Compound & Space group & Theory & Result \\
\hline
orthorhombic K3SeF & Pnma & DFT-HSE06 & unit-cell volume 550.4 Å³; number of atoms in the cell 20 \\
GdN & Fm-3m & DFT-PBE & unit-cell volume 124.1 Å³; number of atoms in the cell 8; volume per atom 15.51 Å³ \\
hexagonal Zr2CO & P63/mmc & SevenNet-0 (machine-learned potential) & unit cell volume (8 atoms) 102.6 Å³ \\
AgScV2O7 & C2 & DFT-r2SCAN & unit-cell volume (22 atoms) 300.5 Å³; volume per atom 13.66 Å³ \\
tetragonal CuPdZr2 & P4/mmm & PET-OMAD-S (machine-learned potential) & unit cell volume (Z = 1) 69.44 Å³ \\
SrEu3Mg4Bi8 & Amm2 & MACE-MPA-0 (machine-learned potential) & unit cell volume 1009 Å³; number of atoms in the cell 32 \\
orthorhombic In5PAs4 & Imm2 & PET-OMat-S (machine-learned potential) & cell volume V 579.8 Å³; number of formula units Z 2 \\
tetragonal NbCaO2S & P4/mmm & DFT (LDA) & unit cell volume (5 atoms) 75.88 Å³ \\
monoclinic NiZn2Ba3O6 & C2 & DFT-PBEsol & unit cell volume 391.3 Å³; number of formula units Z 2; volume per atom 16.30 Å³ \\
monoclinic TiZr2HfSe8 & C2/m & HSE06+D3 & unit cell volume 618.0 Å³; number of atoms in the cell 24 \\
monoclinic Sn4CuPd2 & C2/m & DFT-PBEsol & cell volume (14 atoms) 286.0 Å³ \\
CuCo3O4 & I-42m & r²SCAN+U & unit cell volume 184.6 Å³; number of atoms in the cell 16; volume per atom 11.54 Å³ \\
cubic PdFe7 & Im-3m & DFT-PBE & unit-cell volume 197.3 Å³; number of atoms in the cell 16 \\
monoclinic C2I4S2 & P21/c & r²SCAN+D3(BJ) & unit cell volume 496.2 Å³; number of atoms in the cell 16 \\
rhombohedral In2BiLaO6 & R32 & MACE-MPA-0 (machine-learned potential) & volume of the unit cell (hexagonal axes, 30 atoms) 431.2 Å³ \\
tetragonal Ir2CoNi13 & P4/mmm & MACE-MPA-0 (machine-learned potential) & conventional cell volume 184.5 Å³; number of formula units Z 1; volume per atom 11.53 Å³ \\
monoclinic Cd4PdZnPt6Y4 & Cm & DFT-PBEsol & cell volume 625.6 Å³; number of atoms in the cell 32; volume per atom 19.55 Å³ \\
tetragonal AlAuSe2 & I-42d & PET-OMAD-S (machine-learned potential) & conventional cell volume (Z = 4) 382.1 Å³ \\
tetragonal CuPt12Re3 & P4/mmm & r²SCAN+rVV10 & unit cell volume 235.9 Å³; number of formula units Z 1 \\
monoclinic Zn3HgSe4 & Cm & Stillinger-Weber (force field) & unit cell volume 383.9 Å³; number of formula units Z 2 \\
orthorhombic PtLa4Se3 & Cmmm & DFT-PBEsol & unit-cell volume (16 atoms) 437.1 Å³; volume per atom 27.32 Å³ \\
orthorhombic Si2GeP4 & Imma & r²SCAN+rVV10 & cell volume (Z = 4) 493.2 Å³; volume per atom 17.61 Å³ \\
orthorhombic OsMgGe2 & Cmcm & DFT-r2SCAN & unit-cell volume 255.4 Å³; number of formula units Z 4 \\
CsRbCaH4 & Cmcm & PET-OMat-S (machine-learned potential) & unit cell volume 635.0 Å³; number of formula units Z 4; volume per atom 22.68 Å³ \\
hexagonal CdS & - & AM05 & cell volume V 101.3 Å³; number of formula units Z 2 \\
Li6MgO4 & P63mc & DFT-PBE & cell volume V (Z = 2) 205.0 Å³; volume per atom 9.319 Å³ \\
trigonal ZnHg2Sb2 & P3m1 & DFT-r2SCAN & cell volume V 131.1 Å³; number of formula units Z 1 \\
trigonal TaSiC2 & P3m1 & PET-MAD-S 1.6 (machine-learned potential) & cell volume 245.1 Å³; number of formula units Z 5 \\
cubic VKCl6 & F-43m & DFT-PBEsol & volume of the conventional unit cell 883.5 Å³; number of atoms in the cell 32 \\
trigonal Cs6OS2 & P-3m1 & optPBE-vdW & volume of the conventional unit cell (9 atoms) 337.4 Å³ \\
rhombohedral Al2TeSe & R3m & SevenNet-l3i5+D3(BJ) (machine-learned potential) & unit cell volume (hexagonal axes) 342.5 Å³; number of atoms in the cell 12; volume per atom 28.54 Å³ \\
HBr phase III & - & rVV10 & cell volume 171.4 Å³; number of atoms in the cell 8; volume per atom 21.42 Å³ \\